GGA-PBEsol predicts that CoNi4Al3Si2 [Amm2, #38] has a unit cell volume of 224.9 Å³ and a number of atoms in the cell of 20. GGA-PBEsol predicts that AgPdNiGa [Pmmm, #47] (remark: doubtful: it relaxed to a cell whose proportions differ from the given one's by over 8%) has a unit cell volume (Z = 1) of 55.19 Å³ and a volume per atom of 13.80 Å³. DFT-LDA predicts that Hf2WRu [P4/mmm, #123] has a unit cell volume of 67.12 Å³ and a number of atoms in the cell of 4. GGA-PBEsol gives Mg3Hf2Ta2S8 [P2/m, #10] a unit cell volume (15 atoms) of 257.9 Å³. HSE gives La4As [Pm-3m, #221] a unit cell volume (5 atoms) of 200.6 Å³. r²SCAN gives SrMgZn2F8 [Cmmm, #65] a unit cell volume of 312.7 Å³ and a number of formula units Z of 2. Stillinger-Weber (force field) predicts that Hg3Zn3SeTe5 [P3m1, #156] has a unit cell volume of 358.2 Å³ and a number of atoms in the cell of 12. r²SCAN predicts that Y11Mg9Ag4 [Cmmm, #65] has a unit cell volume of 1265 Å³ and a number of formula units Z of 2. PET-MAD-S 1.6 (machine-learned potential) predicts that IrBiTe [P2_13, #198] has a unit cell volume (12 atoms) of 284.5 Å³. GGA-PBEsol predicts that Hf2RuAl3 [P6_3/mmc, #194] has a unit cell volume (Z = 2) of 198.3 Å³. r2SCAN+U+rVV10 gives Ca2MnBr6 [C2/m] a unit cell volume (18 atoms) of 547.9 Å³. r²SCAN gives rock-salt TiN [Fm-3m] a unit cell volume (8 atoms) of 76.24 Å³ and a volume per atom of 9.530 Å³. GGA-PBEsol predicts that orthorhombic lanthanum lutetium oxide has a unit cell volume (20 atoms) of 288.2 Å³. r²SCAN gives As2S [I2_12_12_1, #24] a unit cell volume (Z = 4) of 309.8 Å³. r2SCAN+SOC gives Al2B2P3As [P3m1, #156] a unit cell volume of 131.8 Å³ and a number of atoms in the cell of 8. PBE+U gives perovskite samarium manganite a unit cell volume (20 atoms) of 243.8 Å³. PET-OMat-S (machine-learned potential) predicts that YInN2 [P-3m1, #164] has a unit cell volume of 166.7 Å³, a number of formula units Z of 3 and a volume per atom of 13.89 Å³. GGA-PBEsol gives V4Rh4Co [I4/mmm] a unit cell volume of 232.2 Å³ and a number of atoms in the cell of 18. r²SCAN predicts that VMoPtNi [Pmmm, #47] has a unit cell volume of 53.74 Å³ and a number of formula units Z of 1. r²SCAN predicts that TiSe (titanium monoselenide) [Pnma, #62] has a unit cell volume (8 atoms) of 140.2 Å³. r²SCAN gives LiNiFeF6 [P4_2nm, #102] a unit cell volume of 194.2 Å³, a number of atoms in the cell of 18 and a volume per atom of 10.79 Å³. vdW-DF predicts that B20 cobalt monogermanide [P2_13, #198] has a unit cell volume of 106.6 Å³ and a number of formula units Z of 4. r²SCAN predicts that ZrTa3N6 [P2_1/m, #11] has a unit cell volume of 219.2 Å³, a number of formula units Z of 2 and a volume per atom of 10.96 Å³. HSE predicts that zinc-blende beryllium sulfide has a unit cell volume of 114.4 Å³ and a number of formula units Z of 4.